Simulation summary

Compound & Space group & Method & Remark & Magnetic moment per atom [μB per atom] & measured \\
\hline
orthorhombic Ni₅Mg & Cmmm & r2SCAN & - & 0.46 & - \\
tetragonal Al₂BeS₄ & I-42m & HSE06 & - & 0.00 & - \\
hexagonal Ni₂NaGe & P6₃/mmc & r2SCAN & - & 0.00 & - \\
cubic Pd₃Te₂ & I4₁32 & r2SCAN & - & 0.00 & - \\
tetragonal Ni₈Ti & I4/mmm & r2SCAN & - & 0.39 & - \\
Mn4PaSnS8 & R3m & r2SCAN & - & 0.67 & - \\
pyrochlore-type Sc₂Si₂O₇ & - & HSE06 & - & 0.00 & - \\
D03-ordered AlFe₃ & - & optB88-vdW & - & 1.47 & saturation moment per atom 1.3 μB \\
Co3Mn2Pd2Ni & P-4m2 & PBEsol+SOC & - & 1.55 & - \\
tetragonal SnMgLa₆ & P4/mmm & r2SCAN & - & 0.07 & - \\
monoclinic In₉Mn₃Y & C2/m & HSE06 & - & 0.84 & - \\
Tl2SrPu3O12 & C2/m & r2SCAN & - & 0.00 & - \\
tetragonal Ir₂NdP₂ & P4/nmm & r2SCAN & 4f moments left out & 0.00 & - \\
tetragonal Ag₂Zr & I4/mmm & r2SCAN & - & 0.00 & - \\
trigonal V₂HfS₆ & P-31m & rVV10 & - & 0.22 & - \\
FeCd11As24 & C222 & r2SCAN+rVV10 & - & 0.00 & - \\
orthorhombic Zn₃Ce₂Ge₆ & Cmcm & r2SCAN & - & 0.19 & - \\
orthorhombic PbTi₃O & Cmcm & revTPSS & - & 0.00 & - \\
MoFe2Pt5 & Pbam & r2SCAN & - & 0.00 & - \\
monoclinic Ni₄VGe & C2/m & r2SCAN & - & 0.00 & - \\
monoclinic WCu₂O₅ & C2/m & r2SCAN & - & 0.00 & - \\
orthorhombic MoBiO₄ & Cmcm & r2SCAN+rVV10 & - & 0.00 & - \\
monoclinic CuPtFe & P2₁/m & r2SCAN & - & 1.14 & - \\
tetragonal C₁₆H₄₀CuN₁₄ & I4/m & r2SCAN+rVV10 & - & 0.01 & - \\
MnCo5Sb & P4/mmm & r2SCAN & doubtful: it relaxed to a cell whose proportions differ from the given one's by over 8% & 1.70 & - \\
Zn3GaO4 & I-42m & r2SCAN & - & 0.00 & - \\
tetragonal Co₈Ru & I4/mmm & HLE17 & - & 1.75 & - \\
orthorhombic OsAc₃ & Fddd & r2SCAN & - & 0.07 & - \\
monoclinic Cr₂ScYSi₂C & Cm & r2SCAN & - & 0.00 & - \\
Ti6IrZn & Pm-3 & r2SCAN & - & 0.46 & - \\
ScHf5Si4 & Amm2 & r2SCAN & - & 0.00 & - \\
orthorhombic Ga₄CdBaO₈ & Imm2 & r2SCAN & - & 0.00 & - \\